DFT results

r2SCAN gives trigonal Ta2Cr3Pd7 (space group P-3m1) a volume of the unit cell (Z = 1) of 182.3 Å³ and a volume per atom of 15.19 Å³.
r²SCAN+D4 gives cubic Sr3CaO4 (space group P-43m) a unit cell volume of 164.3 Å³ and a number of formula units Z of 1.
r2SCAN gives tetragonal Ba3Nb2Mo2O12 (space group P4/mmm) a unit cell volume of 260.5 Å³ and a number of atoms in the cell of 19.
PBEsol gives rhombohedral Y2Al3In3N8 (space group R-3m) a volume of the conventional unit cell (hexagonal axes) of 547.7 Å³, a number of formula units Z of 3 and a volume per atom of 11.41 Å³.
PBEsol predicts that KNaF2 (space group P4/mmm) has a volume of the conventional unit cell of 64.46 Å³ and a number of formula units Z of 1.
PBEsol gives In4N3P (space group Pm) a volume of the unit cell of 141.1 Å³ and a number of atoms in the cell of 8.
PBE gives tetragonal Sr2TiTaSe6 (space group P4/mmm) a cell volume of 261.0 Å³, a number of atoms in the cell of 10 and a volume per atom of 26.10 Å³.
r²SCAN+U gives Ca2Ni3O8 (space group C2/m) a unit cell volume (26 atoms) of 287.0 Å³ and a volume per atom of 11.04 Å³.